{"formula": "Y6AlSb2", "sg": "P-62m", "xc": "r²SCAN+rVV10", "C11 [GPa]": 115, "C12 [GPa]": 44.6, "C13 [GPa]": 41.9, "C33 [GPa]": 88.1, "C44 [GPa]": 42.8}
{"formula": "LiPdPaS3", "sg": "Cmcm", "xc": "r²SCAN+rVV10", "electron effective mass m* [m_e]": 9.80}
{"formula": "SrIn4Ge2", "sg": "Cmmm", "xc": "r2SCAN", "spectral extent of optical hyperbolicity [eV]": 0.00, "absorptive part ε_2 of the interband dielectric function averaged from 800 to 2500 nm": 58}
{"formula": "V8C2N", "sg": "C2/m", "xc": "r2SCAN", "ratio of absorption cross-section to particle volume for a small sphere suspended in water at wavelengths of 400 to 700 nm [μm²/μm³]": 11, "ratio of absorption cross-section to particle volume for a small sphere suspended in water at wavelengths of 700 to 1350 nm [μm²/μm³]": 4.1}
{"formula": "Ba2Pt3O8", "sg": "C2/m", "xc": "r2SCAN", "static dielectric constant": 10}
{"formula": "Cu3Se2", "sg": "R32", "case": "external pressure of 8 GPa", "xc": "HISS", "calculated electronic band gap [eV]": 0.0}
{"formula": "ZrRh3B", "sg": "Pm-3m", "case": "conduction electrons", "xc": "r²SCAN + spin-orbit coupling", "remark": "The undoped crystal's own electrons and holes change the coefficient by 10 μV/K or more up to 10²⁰ per cm³ at 300 K, up to 10²⁰ at 600 K and up to 10²⁰ at 900 K, and the second set's often at heavier doping and lower temperature too. Those values, of which some even have their sign reversed, hang on the overlap, and on giving electrons and holes the same relaxation time. r2SCAN can close a real gap. HSE06 gives these bands no gap", "highest power factor normalised by the relaxation time at 300 K [×10¹⁰ W/(m K² s)]": 2.5, "highest power factor normalised by the relaxation time at 600 K [×10¹⁰ W/(m K² s)]": 11, "highest power factor normalised by the relaxation time at 900 K [×10¹⁰ W/(m K² s)]": 22}
{"formula": "La6Ir3Au2", "sg": "C2/m", "xc": "r2SCAN", "C44 [GPa]": 23.6, "C55 [GPa]": 24.7, "C66 [GPa]": 24.2, "C15 [GPa]": -6.9, "C25 [GPa]": 7.7, "C35 [GPa]": -0.6}
{"formula": "Sr2AmSbO6", "sg": "P21/c", "xc": "HSE06", "calculated min. direct gap [eV]": 3.07}
{"formula": "Cs4RuO4", "sg": "I4/m", "case": "(001) surface, film thickness 8.8 Å", "xc": "BEEF-vdW", "remark": "not the ground state", "total magnetic moment per atom [μ_B/atom]": 0.2}
{"formula": "Zr4P2Te3", "sg": "P-3m1", "xc": "r²SCAN+rVV10", "modulus of rigidity [GPa]": 31, "Young modulus [GPa]": 79}
{"formula": "ordered Sr0.8Ca0.2S", "sg": "I4/mmm", "xc": "r²SCAN+rVV10", "C11 [GPa]": 102, "C12 [GPa]": 45.4, "C13 [GPa]": 19.2, "C33 [GPa]": 129, "C44 [GPa]": 28.6, "C66 [GPa]": 54.8}
{"formula": "Ca3YPu2N6", "sg": "C2/m", "xc": "r2SCAN", "local magnetic moment on Pu [μB]": 3.40}
{"formula": "coesite (SiO2)", "sg": "C2/c", "case": "O vacancy, site 8f at 0.23 0.35 0.67", "xc": "DD-RSH-CAM", "remark": "further charges may be stable", "charge-state transition level (0/2+) referenced to the VBM [eV]": 5.40, "charge-state transition level (0/2+) under the CBM [eV]": 5.11}
{"formula": "MnFeCo2", "sg": "Fm-3m", "xc": "r2SCAN", "largest site-resolved magnetic moment [μB]": 3.15, "J_s [T]": 2.31, "absolute spin polarisation at the Fermi level [%]": 21, "E(lowest non-FM order) − E(FM) [meV per magnetic atom]": 244}
{"formula": "SrLaPt2", "sg": "Amm2", "xc": "r2SCAN", "per-atom electron population of the occupied La(5d) states": 2.1, "occupied La 5d band center relative to the Fermi level [eV]": -2.87, "per-atom electron population of the occupied La(4f) states": 0.2, "occupied La 4f band center relative to the Fermi level [eV]": -2.50, "per-atom electron population of the occupied Pt(5d) states": 9.2, "occupied Pt 5d band center relative to the Fermi level [eV]": -3.07}